Computed values

With mBEEF, we obtain for tetragonal CdAl2Se4 (cadmium aluminum selenide) in P-42m, no. 111 a unit cell volume (Z = 1) of 185.2 Å³ and a volume per atom of 26.46 Å³. Calculations on monoclinic ordered Sn0.125Si0.875 in Cm, no. 8 with GGA-PBEsol yield a unit cell volume (16 atoms) of 344.7 Å³. With GGA-PBEsol, we obtain for orthorhombic Pd2NiCd in Pmm2, no. 25 a unit cell volume of 58.37 Å³ and a number of atoms in the cell of 4. Calculations on Ba4Pt2Br in R-3m with r2SCAN+rVV10 yield a unit cell volume (hexagonal axes, 21 atoms) of 818.6 Å³. Calculations on triclinic Sc5Ni in P-1, no. 2 with GGA-PBEsol yield a unit cell volume of 124.8 Å³ and a number of formula units Z of 1. Calculations on cubic MgZn3Se4 in Pm-3m, no. 221 with GGA-PBE yield a unit cell volume of 160.5 Å³ and a number of formula units Z of 1. Calculations on tetragonal ZrAl in P4/mmm, no. 123 with SevenNet-l3i5 (machine-learned potential) yield a unit cell volume of 38.79 Å³ and a number of formula units Z of 1. Calculations on triclinic Gd3CuO6 in P-1, no. 2 with r2SCAN meta-GGA yield a unit cell volume (Z = 1) of 133.6 Å³. Calculations on cubic Si4Ge3C in P-43m, no. 215 with PW91 yield a unit cell volume of 148.5 Å³ and a number of atoms in the cell of 8. With GGA-PBE, we obtain for tetragonal Ca2InGa2 in P4/mbm, no. 127 a unit cell volume (Z = 2) of 254.1 Å³. With r2SCAN+SOC, we obtain for tetragonal Y2CuGa in P4/mmm, no. 123 a unit cell volume (Z = 1) of 87.39 Å³ and a volume per atom of 21.85 Å³. Calculations on monoclinic SrCaGe2O6 in C2/c, no. 15 with r2SCAN meta-GGA yield a unit cell volume of 574.0 Å³, a number of formula units Z of 4 and a volume per atom of 14.35 Å³. With PET-MAD-S 1.6 (machine-learned potential), we obtain for tetragonal AgF2 (silver(II) fluoride) in I4/mcm, no. 140 a unit cell volume of 333.4 Å³, a number of formula units Z of 8 and a volume per atom of 13.89 Å³. Calculations on rhombohedral SrCa3Rh6Zn2 in R3m, no. 160 with PET-OMat-S (machine-learned potential) yield a unit cell volume (hexagonal axes) of 668.3 Å³, a number of formula units Z of 3 and a volume per atom of 18.56 Å³. With PET-OMAD-S+D3(BJ) (machine-learned potential), we obtain for monoclinic CuInI4 in P2/m, no. 10 a unit cell volume (6 atoms) of 176.3 Å³. With r2SCANh, we obtain for orthorhombic lithium borohydride a unit cell volume of 205.4 Å³ and a number of formula units Z of 4. Calculations on tetragonal SrCuGe3 in I4mm, no. 107 with HSE06 hybrid DFT yield a unit cell volume of 201.7 Å³ and a number of atoms in the cell of 10. With PBE+D3(BJ), we obtain for CdSn3O4 in Amm2 a unit cell volume of 275.1 Å³ and a number of formula units Z of 2. With PET-OMat-S (machine-learned potential), we obtain for PdNiSn2 in P-3m1 a unit cell volume of 76.28 Å³ and a number of atoms in the cell of 4. Calculations on hexagonal MoIr3 in P-6m2, no. 187 with GGA-PBEsol yield a unit cell volume of 57.18 Å³, a number of atoms in the cell of 4 and a volume per atom of 14.29 Å³. Calculations on rhombohedral ordered Sc0.75Ga0.25N in R-3m, no. 166 with GGA-PBEsol yield a unit cell volume (hexagonal axes) of 257.8 Å³ and a number of atoms in the cell of 24. With optB86b-vdW, we obtain for hexagonal YPd2Al in P63/mmc, no. 194 a unit cell volume of 148.5 Å³ and a number of atoms in the cell of 8. Calculations on hexagonal CuH (copper hydride) in P63mc, no. 186 with PBEsol, at 300 K with vibrations, on the crystal relaxed again in that yield a unit cell volume (4 atoms) of 31.92 Å³ and a volume per atom of 7.980 Å³. With r2SCAN+rVV10, we obtain for monoclinic InSiSe3 in C2/m, no. 12 a unit cell volume (Z = 4) of 502.4 Å³. Calculations on trigonal Ti3Cu2Al3 in P3m1, no. 156 with EAM (force field) yield a unit cell volume (8 atoms) of 139.0 Å³ and a volume per atom of 17.38 Å³. Calculations on tetragonal Sr5Ga in P4/mmm, no. 123 with r2SCAN meta-GGA yield a unit cell volume (6 atoms) of 277.0 Å³. Calculations on monoclinic ordered In0.5Ga0.5As in Pm, no. 6 with GGA-PBEsol yield a unit cell volume (16 atoms) of 406.1 Å³. With GGA-PBE, we obtain for orthorhombic Sr2Zr2P3Cl3 in Amm2, no. 38 a unit cell volume of 502.0 Å³ and a number of formula units Z of 2. Calculations on zinc-blende BeS in F-43m with r2SCAN+rVV10 yield a unit cell volume of 115.1 Å³, a number of formula units Z of 4 and a volume per atom of 14.38 Å³. Calculations on cubic Cs2LiMnCl6 in Fm-3m, no. 225 with GGA-PBEsol yield a unit cell volume (Z = 4) of 992.8 Å³ and a volume per atom of 24.82 Å³. Calculations on hexagonal TaAg3Al2 in P63/mmc, no. 194 with SOGGA11 yield a unit cell volume (Z = 2) of 212.7 Å³ and a volume per atom of 17.72 Å³. Calculations on TiV3Si2C6 in P3m1 with GGA-PBEsol yield a unit cell volume (12 atoms) of 135.0 Å³.